DFT results

- Ag2Br3 (No. 2): HSEsol maximum local moment m_max 0.07 μB, magnetisation μ_0M 0.01 T
- VOsP (Pnma): r²SCAN maximum local moment m_max 1.65 μB, magnetisation μ_0M 0.00 T, magnitude of the spin polarization at the Fermi level 0.0 %, lowest energy among non-FM spin configurations, referenced to FM -88 meV per magnetic atom
- GdLuO2Te (No. 64): r²SCAN maximum local moment m_max 6.85 μB, magnetisation μ_0M 0.00 T, lowest energy among non-FM spin configurations, referenced to FM -3 meV per magnetic atom
- CaCo2 (P63/mmc): PBE maximum local moment m_max 1.51 μB, magnetisation μ_0M 0.63 T, magnitude of the spin polarization at the Fermi level 68 %, lowest energy among non-FM spin configurations, referenced to FM 52 meV per magnetic atom
- B2 CoZr: r²SCAN maximum local moment m_max 1.50 μB, magnetisation μ_0M 0.35 T, magnitude of the spin polarization at the Fermi level 56 %
- CoPt4CuAl2 (I4/mmm): r²SCAN maximum local moment m_max 2.02 μB, magnetisation μ_0M 0.00 T, magnitude of the spin polarization at the Fermi level 0.0 %, lowest energy among non-FM spin configurations, referenced to FM -53 meV per magnetic atom
- BaFe2O6Pb (No. 123): r²SCAN maximum local moment m_max 3.23 μB, magnetisation μ_0M 0.78 T, magnitude of the spin polarization at the Fermi level 88 %, lowest energy among non-FM spin configurations, referenced to FM 4 meV per magnetic atom
- IrO6Sc2 (No. 136): r²SCAN maximum local moment m_max 1.10 μB, magnetisation μ_0M 0.00 T, lowest energy among non-FM spin configurations, referenced to FM -67 meV per magnetic atom